DFT results

Q: What does r2SCAN+U shifted to the HSE06 gap give for TiTaO₄ [P2₁/c, monoclinic]?
A: The n(0) is 2.26, the high-frequency dielectric constant is 5.12, the zero-frequency electronic birefringence Δn(0) is 0.142, the optical birefringence at 589 nm is 0.224 and the absorption threshold for vertical transitions at α = 1 μm⁻¹ is 2.25 eV.

Task: estimate the r2SCAN shifted to the HSE06 gap result for AcScO₃ [Imma, orthorhombic].
Answer: n(0) 2.05, high-frequency dielectric constant 4.19, RI at 589 nm 2.08, zero-frequency electronic birefringence Δn(0) 0.030, optical birefringence at 589 nm 0.031 and V-number 44

Q: What does r2SCAN shifted to the HSE06 gap give for Cs2SrP2O6 [R-3m]?
A: The n(0) is 1.70, the high-frequency dielectric constant is 2.88, the RI at 589 nm is 1.72, the zero-frequency electronic birefringence Δn(0) is 0.011, the optical birefringence at 589 nm is 0.010 and the V-number is 57.

Q: What does r2SCAN shifted to the HSE06 gap give for Fr₂SrTa₂O₇ [I4/mmm, tetragonal]?
A: The n(0) is 1.99, the high-frequency dielectric constant is 3.96, the RI at 589 nm is 2.03, the zero-frequency electronic birefringence Δn(0) is 0.041, the optical birefringence at 589 nm is 0.041 and the V-number is 33.

Q: What does r2SCAN+rVV10 shifted to the HSE06 gap give for C₁₄H₁₆ClNO₂ [P2₁, monoclinic]?
A: The n(0) is 1.70, the high-frequency dielectric constant is 2.87, the RI at 589 nm is 1.72, the zero-frequency electronic birefringence Δn(0) is 0.130, the optical birefringence at 589 nm is 0.146 and the V-number is 34.

Q: What does r2SCAN+U+rVV10 shifted to the HSE06 gap give for K₂NaCrCl₆ [Fm-3m, cubic]?
A: The n(0) is 1.73, the high-frequency dielectric constant is 2.98, the RI at 589 nm is 1.76, the V-number is 28, the absorption threshold for vertical transitions at α = 1 μm⁻¹ is 4.27 eV and the calculated onset–gap separation (E_onset − E_gap) is 0.38 eV.

Q: What does r2SCAN+rVV10 shifted to the HSE06 gap give for K2IBr [Pmmn]?
A: The n(0) is 1.67, the high-frequency dielectric constant is 2.80, the RI at 589 nm is 1.71, the zero-frequency electronic birefringence Δn(0) is 0.002, the optical birefringence at 589 nm is 0.002 and the V-number is 31.

Q: What does r2SCAN shifted to the HSE06 gap give for Ti₂ON₂ [P1, triclinic]?
A: The n(0) is 3.01, the high-frequency dielectric constant is 9.06, the RI at 589 nm is 3.36, the zero-frequency electronic birefringence Δn(0) is 0.065, the optical birefringence at 589 nm is 0.122 and the absorption threshold for vertical transitions at α = 1 μm⁻¹ is 2.37 eV.

Q: What does r2SCAN+rVV10 shifted to the HSE06 gap give for C₁₁H₁₁Cl₂N₃O₃ [P-1, triclinic]?
A: The n(0) is 1.81, the high-frequency dielectric constant is 3.27, the RI at 589 nm is 1.88, the zero-frequency electronic birefringence Δn(0) is 0.524, the optical birefringence at 589 nm is 0.633 and the V-number is 14.

Task: estimate the r2SCAN shifted to the HSE06 gap result for HfTiCo₂Bi₂ [Pm, monoclinic].
Answer: n(0) 4.37, high-frequency dielectric constant 19.1, RI at 589 nm 7.22, zero-frequency electronic birefringence Δn(0) 0.011, optical birefringence at 589 nm 0.238 and absorption threshold for vertical transitions at α = 1 μm⁻¹ 1.74 eV

Task: estimate the r2SCAN shifted to the HSE06 gap result for Ac2O(CN2)2 [C2/c].
Answer: n(0) 2.01, high-frequency dielectric constant 4.05, RI at 589 nm 2.05, zero-frequency electronic birefringence Δn(0) 0.311, optical birefringence at 589 nm 0.340 and V-number 34

Q: What does r2SCAN+U shifted to the HSE06 gap give for LiZn2Mn3O8 [C2/m]?
A: The n(0) is 2.27, the high-frequency dielectric constant is 5.16, the RI at 589 nm is 2.40, the zero-frequency electronic birefringence Δn(0) is 0.151, the optical birefringence at 589 nm is 0.176 and the absorption threshold for vertical transitions at α = 1 μm⁻¹ is 2.43 eV.